Calculated properties

DFT (r2SCAN) gives V2AlC (R3m) a TCR at 300 K of 0.46 % per K, a volume resistivity at 77 K of 1.1 micro-ohm cm, a 8 nm wire resistivity at 300 K along the best of three axes of 21 micro-ohm cm, a current-weighted electron mean free path at 300 K of 6.8 nm, a Drude momentum relaxation time at 300 K of 15 fs and a Wiedemann–Franz electronic thermal conductivity at 300 K of 39 W/mK.

hybrid DFT (HSE06) gives Pb (Fm-3m, no. 225) a density of electronic states g(E) within roughly 0.2 eV on either side of the Fermi level of 0.415 states/eV per atom and an average vF of 17.09 10⁵ m/s.

r2SCAN+U gives NaBa2CeF8 (I-4m2) a μ0M of 0.055 T.

DFT (PBEsol) predicts that murdochite-type Mg6MnO8 has an atomic volume of 9.8 Å³ per atom.

PBEsol+D3(BJ) gives S2TeZn3 (P6_3mc, no. 186) a hole effective mass (harmonic mean over directions) of 0.288 m₀.

DFT (r2SCAN) gives CmSb5O12 (R-3m, no. 166) a hole eff. mass (ab plane) of 3.6 m₀ and a hole effective mass along c of 15 m₀.

DFT (r2SCAN) gives LaRh (Pnma, no. 62) a plasma frequency ωp of 2.64 eV, an rms electron group velocity at EF of 4.27 ×10⁵ m/s, an electrical resistivity times electron MFP of 32.2 ×10⁻¹⁶ Ω m², a smallest intraband plasma frequency of 2.14 eV, an ωp,max of 3.14 eV and a ρ × λ (best axis) of 24.4 ×10⁻¹⁶ Ω m².

r2SCAN + spin-orbit coupling gives Hg2CdSe2S (Cmc21) (remark: The undoped crystal's own electrons and holes change the coefficient by 10 μV/K or more up to 10¹⁹ per cm³ at 300 K, up to 10¹⁹ at 600 K and up to 10²⁰ at 900 K, and the second set's often at heavier doping and lower temperature too. Those values, of which some even have their sign reversed, hang on the gap, and on giving electrons and holes the same relaxation time. r2SCAN usually makes a gap too narrow. HSE06 gives these bands a gap of 0.54 eV) an intrinsic carrier concentration at 300 K of 2.2e+17 cm⁻³, an intrinsic carrier concentration at 600 K of 1.8e+18 cm⁻³ and an intrinsic carrier concentration at 900 K of 5.5e+18 cm⁻³.

r2SCAN+rVV10 with HSE06 band edges gives C2/c Nb2O5(111) on R-3m YOF(0001) a valence band offset ΔEv (positive if lower in YOF) of -0.500 eV and a conduction band offset ΔEc (positive if lower in YOF) of -3.05 eV.

r2SCAN with HSE06 band edges predicts that Zr on Ba's site in Ba4Zr3O10 (I4/mmm) (site 4e at 0 0 0.3, in the growth that favours it most) (remark: further charges may be stable) has an E_f(q = +2, EF = E_VBM) of -5.34 eV, an E_f(q = +1, EF = E_VBM) of -0.73 eV and an E_f(q = 0, EF = E_VBM) of 3.78 eV.

BLYP predicts that O4WZn (P-1, no. 2) has a calculated VBM–CBM gap of 2.85 eV.

r2SCAN+rVV10 gives Pnnm InS(010) on Pnma LaScO3(111) a separation work of 1.18 J m⁻², a smallest cross-interface atomic separation of 2.07 Å and an interface dipole barrier of 2.82 eV.

DFT (r2SCAN) gives Mg3Au2Ge (P4/mmm) an electric field gradient Vzz at Ge of -2.12 ×10²¹ V/m², an EFG asymmetry parameter η at the Ge site of 0.00, an absolute value of the nuclear quadrupole coupling constant of germanium of 10.1 MHz and a frequency of the uppermost Ge NQR line of 1.68 MHz.

r2SCAN linear response, Monte Carlo predicts that Co9Fe3Si4 (I4/mmm, no. 139) (transition: Curie) has a TC from linear-response Jij of 1519 K.

HSE06 + spin-orbit coupling predicts that holes in RbNbO3 (P-1) has a thermopower at 600 K for a doping level of 1e+18 cm⁻³ of 733 μV K⁻¹, a thermopower at 600 K for a doping level of 1e+19 cm⁻³ of 534 μV K⁻¹, a thermopower at 600 K for a doping level of 1e+20 cm⁻³ of 335 μV K⁻¹ and a thermopower at 600 K for a doping level of 1e+21 cm⁻³ of 133 μV K⁻¹.

DFT (PBEsol) predicts that HfN4W4Zr3 (I4mm, no. 107) (remark: without LO-TO splitting) has a highest-frequency Γ mode without LO–TO splitting of 597 cm^-1.

DFT (r2SCAN) gives Co3FeMnNi3 (Cccm, no. 66) (remark: doubtful: it includes the strain energy of another functional's geometry) an E_f of -0.06 eV atom⁻¹.

DFT (PBEsol) predicts that Co2MgNb (Fm-3m, no. 225) has a density of electronic states g(E) within roughly 0.4 eV on either side of the Fermi level of 0.698 states/eV per atom, a spin polarisation in the vicinity of the Fermi level of 32.84 % and a largest on-site spin moment of 0.583 μB.

DFT (r2SCAN) gives Si3Ru2C2N3 (R3m) (at 16 GPa) a density of electronic states g(E) within roughly 0.2 eV on either side of the Fermi level of 0.360 states/eV per atom.

rVV10 gives ClF6Na3Sn2 (R-3c, no. 167) an E_f of -2.52 eV atom⁻¹.

r2SCAN and r2SCAN+rVV10 predicts that anticotunnite Cs2S has a total (electronic + ionic) dielectric constant of 9.2.

DFT (r2SCAN) gives Ca2TeF2 (I4/mmm) an energy separation between the two highest valence bands of 1.68 eV.

r2SCAN+rVV10 gives AuCuK4Sb2 (C2/m, no. 12) a number of electrons in occupied 3p states per K atom of 6.0, a band center ε_3p − E_VBM of occupied K states of -14.73 eV, a number of electrons in occupied 3d states per Cu atom of 9.8, a band center ε_3d − E_VBM of occupied Cu states of -1.83 eV, a number of electrons in occupied 5d states per Au atom of 9.8 and a band center ε_5d − E_VBM of occupied Au states of -3.76 eV.

DFT (r2SCAN) predicts that Ag6CaO8 (Fm-3m, no. 225) has a reflection dip wavelength λ_dip of 540 nm and a R_min at the reflectivity dip of 19 %.

DFT (r2SCAN) gives AuGe3La2Pd4 (P-4m2, no. 115) a mean Bader charge on lanthanum atoms of 1.66 e, a mean Bader charge on palladium atoms of -0.65 e, a mean Bader charge on gold atoms of -0.59 e and a mean Bader charge on germanium atoms of -0.05 e.

hybrid DFT (HSE06) gives the PbFCl-type OSZr (001) surface (outermost layer S, subsurface Zr, from the bulk band edges) a surface electron affinity χ of 5.53 eV.

DFT (r2SCAN) gives AgZnAsS3 (Cc) a peak electromechanical coupling k² of the shear thickness mode of 1.9 %, a maximum effective transverse piezoelectric coefficient e31,f of 0.20 C/m2 and a largest piezoelectric energy harvesting (PEH) figure of merit of 0.35 GPa.

DFT (r2SCAN) gives AuBaPRu (P4/nmm, no. 129) an optical reflectivity R at 450 nm of 32 %, an optical reflectivity R at 550 nm of 41 %, an optical reflectivity R at 633 nm of 47 % and an optical reflectivity R at 650 nm of 46 %.

DFT (r2SCAN) gives BaAu2Zn3 (C2/m) a ρ of 9.25 g/cc, an E_hull (compound itself excluded from the hull) of 48 meV atom⁻¹, an E_coh of 2.66 eV atom⁻¹ and a DOS at the Fermi level of 0.33 per eV per atom.

DFT (r2SCAN) gives CaO2 (C2/c, no. 15) (+3% uniaxial deformation along [010]) a lowest zone-center optical phonon frequency (negative if imaginary) of 171.3 cm^-1, a mean electronic dielectric constant ε∞ of 3.193 and a mean long-wavelength refractive index of 1.787. In experiments on unstrained CaO2 (tetragonal, I4/mmm), the refractive index is 1.895 (at 589 nm).

DFT (r2SCAN) predicts that O7SiTa2 (C2/c, no. 15) has a hole self-trapping energy of 0.75 eV and a STH level depth of 2.01 eV.

DFT (r2SCAN) gives the (010) surface of Ni2GaS3 (Cc) a work function φ of 5.38 eV.